Formula & Symmetry & System & Functional & Remark & Result \\
\hline
hexagonal perovskite Ba₃CaRu₂O₉ & - & double counting: following, bands: pbesol, kelvin: 600 & PBEsol+DMFT at 600 K & - & magnetic-ion character at the poorer band edge in DMFT, set to 0 if gapless or if a wide band determines the gap 48 % \\
cubic Zr₄ON₃ & Pm3̄m, cubic & - & r²SCAN & - & formation energy from the elements -2.08 eV per atom \\
monoclinic C₈H₁₂MgN₂O₈ & P2₁/c, monoclinic & - & r2SCAN+rVV10 & - & N 2p electron count per atom (filled states) 3.1; normalized first moment of the occupied N 2p projected density of states about the VBM -4.91 eV; H 1s electron count per atom (filled states) 0.5; normalized first moment of the occupied H 1s projected density of states about the VBM -5.76 eV; C 2p electron count per atom (filled states) 2.3; normalized first moment of the occupied C 2p projected density of states about the VBM -5.72 eV \\
monoclinic calcium tantalum oxide Ca₂Ta₂O₇ & C2/m, monoclinic & Cl atom occupying an O lattice site, Wyckoff position 8j (0.23, 0.16, 0.21), chemical potential limit giving the lowest defect formation energy & r2SCAN with HSE06 band edges & - & formation energy in the +1 charge state with the Fermi level at the valence band maximum -2.49 eV; formation energy in the 0 charge state with the Fermi level at the valence band maximum 1.82 eV; formation energy in the -1 charge state with the Fermi level at the valence band maximum 7.19 eV \\
Ba4InTaO8 & Cmmm & electrons & HSE06+SOC & - & S (600 K, doping 1e+18 cm⁻³) -572 μV/K; S (600 K, doping 1e+19 cm⁻³) -377 μV/K; S (600 K, doping 1e+20 cm⁻³) -204 μV/K; S (600 K, doping 1e+21 cm⁻³) -81 μV/K \\
rhombohedral La-Mg-Rh compound La₃MgRh₈ & R3m, rhombohedral & - & r²SCAN & - & shortest Rh–Rh distance 2.64 Å; first-neighbor distance r(La–Rh) 3.04 Å; first-neighbor distance r(Mg–Rh) 3.05 Å \\
orthorhombic potassium vanadium fluoride K₅V₃F₁₄ & Cccm, orthorhombic & - & r2SCAN+U & - & elastic tensor component C44 19.3 GPa; elastic tensor component C55 18.2 GPa; elastic tensor component C66 31.6 GPa \\
trigonal barium strontium antimonide Ba₂SrSb₂ & P3̄m1, trigonal & - & r2SCAN+rVV10 & - & specific heat capacity at constant volume c_V (T = 298 K) 0.203 J g⁻¹ K⁻¹ \\
monoclinic BaAgAuGeSe₄ & C2, monoclinic & - & r2SCAN+SOC & The undoped crystal's own electrons and holes change the coefficient by 10 μV/K or more up to 10¹⁸ per cm³ at 600 K and up to 10¹⁹ at 900 K, and the second set's often at heavier doping and lower temperature too. Those values hang on the gap, and on giving electrons and holes the same relaxation time. r2SCAN usually makes a gap too narrow. HSE06 gives these bands a gap of 0.81 eV & undoped electrical conductivity normalised by relaxation time τ (third principal axis, 300 K) 0.00050 ×10¹⁸ per Ω m s; undoped electrical conductivity normalised by relaxation time τ (third principal axis, 600 K) 0.060 ×10¹⁸ per Ω m s; undoped electrical conductivity normalised by relaxation time τ (third principal axis, 900 K) 0.38 ×10¹⁸ per Ω m s \\
trigonal zirconium titanium vanadium sulfide Zr₂TiVS₈ & P3̄m1, trigonal & neutral Ti-on-Zr antisite, 36-atom supercell & r2SCAN+D3(BJ) & - & net magnetic moment of the simulation cell (spin only) 3 μ_B \\
Ba2(BO3)Br & P-3m1 & Be on B's site & r2SCAN with HSE06 band edges & further charges may be stable & emission bandwidth at room temperature for electron capture by a center of charge 0 0.70 eV \\
monoclinic barium strontium palladium oxide BaSrPdO₃ & C2/m, monoclinic & - & r²SCAN & - & Ba 5p electron count per atom (filled states) 5.9; normalized first moment of the occupied Ba 5p projected density of states about the VBM -11.69 eV; Pd 4d electron count per atom (filled states) 8.6; normalized first moment of the occupied Pd 4d projected density of states about the VBM -2.66 eV; O 2p electron count per atom (filled states) 5.2; normalized first moment of the occupied O 2p projected density of states about the VBM -2.61 eV \\
tetragonal Y-Cu-Al compound Y₃Cu₂Al & P4/mmm, tetragonal & - & r²SCAN & - & ⟨V_Bader⟩(Y) 17.0 Å^3; ⟨V_Bader⟩(Cu) 25.1 Å^3; ⟨V_Bader⟩(Al) 29.0 Å^3 \\
monoclinic As₂Te₅ & C2/m, monoclinic & - & r2SCAN+D3(BJ) & - & min. optical phonon freq. at Γ (imag. as negative) 32.19 cm^-1 \\
tetragonal rubidium copper cadmium fluoride Rb₄CuCd₃F₁₂ & I4/mmm, tetragonal & - & r²SCAN & - & μ_Cu 0.78 μ_B \\
Fe3TiO6 & C2/m & - & r2SCAN+U & - & largest local moment 3.92 μ_B; net magnetization 0.00 T; energy advantage of parallel spin alignment over the best alternative arrangement -11 meV per magnetic atom \\